CsBaCuBr₄ (P2₁/m, monoclinic) by r²SCAN+rVV10 shifted to the HSE06 gap -> onset of direct absorption at 1 per μm 4.42 eV, calculated onset above band gap 0.32 eV, onset of direct absorption at 10 per μm 5.12 eV, direct absorption at 589 nm 0.00 per μm, efficiency of an ideal solar cell 0.5 μm thick by direct absorption 0.0 %
FeGaCl₆ (Cm, monoclinic) by r²SCAN+U+rVV10 shifted to the HSE06 gap -> onset of direct absorption at 1 per μm 3.43 eV, calculated onset above band gap 0.06 eV, onset of direct absorption at 10 per μm 3.57 eV, direct absorption at 589 nm 0.00 per μm, efficiency of an ideal solar cell 0.5 μm thick by direct absorption 1.6 %
Na3Li2SbO5 (C2/m) by r²SCAN shifted to the HSE06 gap -> onset of direct absorption at 1 per μm 4.51 eV, calculated onset above band gap 0.49 eV, onset of direct absorption at 10 per μm 4.99 eV, direct absorption at 589 nm 0.00 per μm, efficiency of an ideal solar cell 0.5 μm thick by direct absorption 0.0 %
BaLa₃Cr₃TiO₁₂ (P2/c, monoclinic) by r²SCAN+U shifted to the HSE06 gap -> onset of direct absorption at 1 per μm 3.51 eV, calculated onset above band gap 0.04 eV, onset of direct absorption at 10 per μm 4.06 eV, direct absorption at 589 nm 0.00 per μm, efficiency of an ideal solar cell 0.5 μm thick by direct absorption 1.2 %
TlNpH2F8 (P-1) by r²SCAN+rVV10 shifted to the HSE06 gap -> onset of direct absorption at 1 per μm 4.45 eV, calculated onset above band gap 1.13 eV, onset of direct absorption at 10 per μm 6.22 eV, direct absorption at 589 nm 0.00 per μm, efficiency of an ideal solar cell 0.5 μm thick by direct absorption 0.3 %
RbYHg₂F₈ (C2/m, monoclinic) by r²SCAN shifted to the HSE06 gap -> onset of direct absorption at 1 per μm 5.03 eV, calculated onset above band gap 0.58 eV, onset of direct absorption at 10 per μm 5.67 eV, direct absorption at 589 nm 0.00 per μm, efficiency of an ideal solar cell 0.5 μm thick by direct absorption 0.0 %
Ra2PtH6 (Cmce) by r²SCAN shifted to the HSE06 gap -> onset of direct absorption at 1 per μm 3.02 eV, calculated onset above band gap 0.04 eV, onset of direct absorption at 10 per μm 3.10 eV, direct absorption at 589 nm 0.00 per μm, efficiency of an ideal solar cell 0.5 μm thick by direct absorption 4.2 %
AgAlP₂S₆ (Fdd2, orthorhombic) by r²SCAN shifted to the HSE06 gap -> onset of direct absorption at 1 per μm 3.46 eV, calculated onset above band gap 0.30 eV, onset of direct absorption at 10 per μm 4.17 eV, direct absorption at 589 nm 0.00 per μm, efficiency of an ideal solar cell 0.5 μm thick by direct absorption 1.5 %
NbF5 (C2/m) by r²SCAN+rVV10 shifted to the HSE06 gap -> onset of direct absorption at 1 per μm 7.34 eV, calculated onset above band gap 0.36 eV, onset of direct absorption at 10 per μm 7.66 eV, direct absorption at 589 nm 0.00 per μm, efficiency of an ideal solar cell 0.5 μm thick by direct absorption 0.0 %
VO(HPO4)·2H2O (P21/c) by r²SCAN+U+rVV10 shifted to the HSE06 gap -> onset of direct absorption at 1 per μm 5.16 eV, calculated onset above band gap 1.61 eV, onset of direct absorption at 10 per μm 5.66 eV, direct absorption at 589 nm 0.00 per μm, efficiency of an ideal solar cell 0.5 μm thick by direct absorption 0.3 %
Tl₂Pb₃Br₈ (C2/m, monoclinic) by r²SCAN+rVV10 shifted to the HSE06 gap -> onset of direct absorption at 1 per μm 3.59 eV, calculated onset above band gap 0.20 eV, onset of direct absorption at 10 per μm 4.20 eV, direct absorption at 589 nm 0.00 per μm, efficiency of an ideal solar cell 0.5 μm thick by direct absorption 0.9 %
beta-Na₂U₂O₇ by r²SCAN shifted to the HSE06 gap+SOC -> onset of direct absorption at 1 per μm 3.51 eV, calculated onset above band gap 0.39 eV, onset of direct absorption at 10 per μm 4.25 eV, direct absorption at 589 nm 0.00 per μm, efficiency of an ideal solar cell 0.5 μm thick by direct absorption 1.2 %
C₁₁H₁₁NO₃ (P1̄, triclinic) by r²SCAN+rVV10 shifted to the HSE06 gap -> onset of direct absorption at 1 per μm 3.31 eV, calculated onset above band gap 0.02 eV, onset of direct absorption at 10 per μm 3.32 eV, direct absorption at 589 nm 0.00 per μm, efficiency of an ideal solar cell 0.5 μm thick by direct absorption 2.2 %
C16H12N2O3 (P-1) by r²SCAN+rVV10 shifted to the HSE06 gap -> onset of direct absorption at 1 per μm 3.25 eV, calculated onset above band gap 0.09 eV, onset of direct absorption at 10 per μm 3.43 eV, direct absorption at 589 nm 0.00 per μm, efficiency of an ideal solar cell 0.5 μm thick by direct absorption 2.4 %
LiCrP₂S₇ (C2, monoclinic) by r²SCAN+rVV10 shifted to the HSE06 gap -> onset of direct absorption at 1 per μm 3.06 eV, calculated onset above band gap 0.04 eV, onset of direct absorption at 10 per μm 3.47 eV, direct absorption at 589 nm 0.00 per μm, efficiency of an ideal solar cell 0.5 μm thick by direct absorption 3.7 %
SrMg₂F₆ (P3̄1m, trigonal) by r²SCAN shifted to the HSE06 gap -> onset of direct absorption at 1 per μm 9.50 eV, calculated onset above band gap 0.12 eV, onset of direct absorption at 10 per μm 9.91 eV, direct absorption at 589 nm 0.00 per μm, efficiency of an ideal solar cell 0.5 μm thick by direct absorption 0.0 %
Fr2B2S5 (Cmcm) by r²SCAN+rVV10 shifted to the HSE06 gap -> onset of direct absorption at 1 per μm 3.58 eV, calculated onset above band gap 0.03 eV, onset of direct absorption at 10 per μm 3.96 eV, direct absorption at 589 nm 0.00 per μm, efficiency of an ideal solar cell 0.5 μm thick by direct absorption 0.9 %
TbFe(CN)₆·4H₂O (Cmcm, orthorhombic) by r²SCAN+rVV10 shifted to the HSE06 gap (remark: 4f levels left out) -> onset of direct absorption at 1 per μm 3.10 eV, calculated onset above band gap 0.21 eV, onset of direct absorption at 10 per μm 4.63 eV, direct absorption at 589 nm 0.00 per μm, efficiency of an ideal solar cell 0.5 μm thick by direct absorption 1.6 %
C14H10F6N2 (P-1) by r²SCAN+rVV10 shifted to the HSE06 gap -> onset of direct absorption at 1 per μm 4.08 eV, calculated onset above band gap 0.00 eV, onset of direct absorption at 10 per μm 4.37 eV, direct absorption at 589 nm 0.00 per μm, efficiency of an ideal solar cell 0.5 μm thick by direct absorption 0.0 %
C₁₅H₁₀ClNOS₂ (P1̄, triclinic) by r²SCAN+rVV10 shifted to the HSE06 gap -> onset of direct absorption at 1 per μm 3.44 eV, calculated onset above band gap 0.05 eV, onset of direct absorption at 10 per μm 3.53 eV, direct absorption at 589 nm 0.00 per μm, efficiency of an ideal solar cell 0.5 μm thick by direct absorption 1.5 %
xenotime-type LuAsO₄ by r²SCAN shifted to the HSE06 gap -> onset of direct absorption at 1 per μm 6.21 eV, calculated onset above band gap 0.23 eV, onset of direct absorption at 10 per μm 7.06 eV, direct absorption at 589 nm 0.00 per μm, efficiency of an ideal solar cell 0.5 μm thick by direct absorption 0.0 %
Sr₃LuRhO₆ (R3̄c, rhombohedral) by r²SCAN shifted to the HSE06 gap -> onset of direct absorption at 1 per μm 4.27 eV, calculated onset above band gap 0.18 eV, onset of direct absorption at 10 per μm 4.39 eV, direct absorption at 589 nm 0.00 per μm, efficiency of an ideal solar cell 0.5 μm thick by direct absorption 0.0 %
CaGa₄Se₇ (Pmn2₁, orthorhombic) by r²SCAN+rVV10 shifted to the HSE06 gap -> onset of direct absorption at 1 per μm 3.04 eV, calculated onset above band gap 0.18 eV, onset of direct absorption at 10 per μm 3.48 eV, direct absorption at 589 nm 0.00 per μm, efficiency of an ideal solar cell 0.5 μm thick by direct absorption 4.6 %
Rb₂CeP₂S₇ (C2, monoclinic) by r²SCAN+rVV10 shifted to the HSE06 gap -> onset of direct absorption at 1 per μm 3.97 eV, calculated onset above band gap 0.70 eV, onset of direct absorption at 10 per μm 5.47 eV, direct absorption at 589 nm 0.00 per μm, efficiency of an ideal solar cell 0.5 μm thick by direct absorption 0.5 %
C₈H₈O₆Zn (C2/c, monoclinic) by r²SCAN+rVV10 shifted to the HSE06 gap -> onset of direct absorption at 1 per μm 4.50 eV, calculated onset above band gap 0.00 eV, onset of direct absorption at 10 per μm 4.53 eV, direct absorption at 589 nm 0.00 per μm, efficiency of an ideal solar cell 0.5 μm thick by direct absorption 0.0 %
KMgH₂F (P4/mmm, tetragonal) by r²SCAN shifted to the HSE06 gap -> onset of direct absorption at 1 per μm 5.68 eV, calculated onset above band gap 1.42 eV, onset of direct absorption at 10 per μm 6.13 eV, direct absorption at 589 nm 0.00 per μm, efficiency of an ideal solar cell 0.5 μm thick by direct absorption 0.0 %
Fr2TeCl4 (I4/mmm) by r²SCAN+rVV10 shifted to the HSE06 gap -> onset of direct absorption at 1 per μm 4.69 eV, calculated onset above band gap 1.44 eV, onset of direct absorption at 10 per μm 4.72 eV, direct absorption at 589 nm 0.00 per μm, efficiency of an ideal solar cell 0.5 μm thick by direct absorption 0.7 %
TlPaNpO6 (Imma) by r²SCAN shifted to the HSE06 gap -> onset of direct absorption at 1 per μm 4.36 eV, calculated onset above band gap 0.65 eV, onset of direct absorption at 10 per μm 4.43 eV, direct absorption at 589 nm 0.00 per μm, efficiency of an ideal solar cell 0.5 μm thick by direct absorption 0.0 %
LaGe3N5 (P212121) by r²SCAN shifted to the HSE06 gap -> onset of direct absorption at 1 per μm 4.14 eV, calculated onset above band gap 0.18 eV, onset of direct absorption at 10 per μm 4.87 eV, direct absorption at 589 nm 0.00 per μm, efficiency of an ideal solar cell 0.5 μm thick by direct absorption 0.0 %
KCr₃O₅ (C2/m, monoclinic) by r²SCAN+U shifted to the HSE06 gap -> onset of direct absorption at 1 per μm 4.52 eV, calculated onset above band gap 0.35 eV, onset of direct absorption at 10 per μm 4.72 eV, direct absorption at 589 nm 0.00 per μm, efficiency of an ideal solar cell 0.5 μm thick by direct absorption 0.0 %
C₁₀H₁₆CdN₂O₄S₄ (P1̄, triclinic) by r²SCAN+rVV10 shifted to the HSE06 gap -> onset of direct absorption at 1 per μm 5.54 eV, calculated onset above band gap 0.15 eV, onset of direct absorption at 10 per μm 6.01 eV, direct absorption at 589 nm 0.00 per μm, efficiency of an ideal solar cell 0.5 μm thick by direct absorption 0.0 %
SrZn(AsO₄)(OH) (P2₁2₁2₁, orthorhombic) by r²SCAN shifted to the HSE06 gap -> onset of direct absorption at 1 per μm 5.80 eV, calculated onset above band gap 0.93 eV, onset of direct absorption at 10 per μm 6.43 eV, direct absorption at 589 nm 0.00 per μm, efficiency of an ideal solar cell 0.5 μm thick by direct absorption 0.0 %